First-principles data

Na3Ca2PaTe6 (C2/m) by r²SCAN -> electronic band gap at the r2SCAN level without SOC 1.41 eV
SrYCuS3 (Pnma) by r²SCAN -> electronic band gap at the r2SCAN level without SOC 1.53 eV